Simulation summary

Task: estimate the r²SCAN+rVV10 result for Li4SmTm3Te8 in R-3m.
Answer: nearest neighbours (Li–Te) 2.98 Å, nearest neighbours (Tm–Te) 3.04 Å and nearest neighbours (Sm–Te) 3.10 Å

Q: What does optB88-vdW give for Al2 Co1 Pt3 in P4mm, no. 99 (with the lattice vectors of CoNi₃Al₂)?
A: The density of states within about 0.2 eV of the Fermi level is 0.667 states/eV per atom.

Q: What does r²SCAN+rVV10 give for a Fm3̄m Al(100)/Imma Zn₂SnO₄(001) [spinel (100)] stack (remark: this method failed a lab check: work of separation)?
A: The work of separation is 2.39 J/m².

Task: estimate the r²SCAN+rVV10 result for CH₈BLiN₂O in C2/c, no. 15.
Answer: elastic constant (C46) -1.9 GPa

Task: estimate the DFT-r2SCAN result for V3RhN in Pm-3m.
Answer: electrons per atom (filled shells, V 3d) 3.8, band centre from the Fermi level (filled shells, V 3d) -2.14 eV, electrons per atom (filled shells, Rh 4d) 8.3, band centre from the Fermi level (filled shells, Rh 4d) -2.90 eV, electrons per atom (filled shells, N 2p) 4.1 and band centre from the Fermi level (filled shells, N 2p) -6.38 eV

Q: What does r²SCAN+U give for Ni2 O6 Sr3 in I4/mmm, no. 139?
A: The mean Bader charge (Sr) is 1.59 e, the mean Bader charge (Ni) is 1.32 e and the mean Bader charge (O) is -1.24 e.

Q: What does DFT-r2SCAN give for Cs1 F6 Ir1 Li1 in P312, no. 149?
A: The electron effective mass is 46.00 electron masses.

Q: What does DFT-r2SCAN give for Sr₃Sc₂Ge₃O₁₂ garnet?
A: The mean Bader basin volume (Sr) is 15.7 Å³, the mean Bader basin volume (Sc) is 8.4 Å³, the mean Bader basin volume (Ge) is 8.0 Å³ and the mean Bader basin volume (O) is 14.5 Å³.

Task: estimate the r²SCAN with HSE06 band edges result for interstitial Rb in O5 P1 Rb1 Ti1 in Pna2₁, no. 33 (growth conditions giving the lowest defect formation energy) (remark: further charges may be stable).
Answer: formation energy with Fermi level at valence band top (charge +1) -2.78 eV and formation energy with Fermi level at valence band top (charge 0) 0.97 eV

Q: What does r²SCAN+rVV10 give for B13 O6 S9 in P3, no. 143?
A: The magnetic moment is 0.00 μB per atom.

Q: What does DFT-PBEsol give for Sc2As in P4/nmm?
A: The bulk modulus is 92 GPa.

Task: estimate the DFT-PBEsol result for Cu2 Fe2 S1 Te3 in C2, no. 5 (remark: not the ground state; doubtful: the cells may differ in a second way, such as a distortion that only some of them made, so their differences needn't come from the stated change).
Answer: lowest optical phonon at the zone centre (negative if imaginary) 46.11 cm⁻¹

Q: What does DFT-r2SCAN give for Au1 Ba2 Rh1 in R3m, no. 160 (remark: doubtful)?
A: The volume is 38.9 Å³ per atom.

Q: What does DFT-r2SCAN give for Bi-site P in Au1 Bi1 Cs2 in Cmcm, no. 63 (1/8 substitution)?
A: The lattice constant a is 11.79 Å, the lattice constant b is 7.926 Å, the lattice constant c is 7.478 Å, the mean distance from the doped site to its 2 nearest neighbours is 2.373 Å and the change in volume per atom is -2.368 %.

Task: estimate the DFT-r2SCAN result for the 99Ru Mössbauer spectrum of Al1 Nb2 Ru3 in Cmmm, no. 65.
Answer: mean isomer shift against Ru metal -0.15 mm/s

Q: What does r²SCAN+rVV10 shifted to the HSE06 gap give for Br5 Cs1 Tl2 Zn1 in I4/mcm, no. 140?
A: The refractive index at 589 nm (across c) is 2.11 and the refractive index at 589 nm (along c) is 2.07.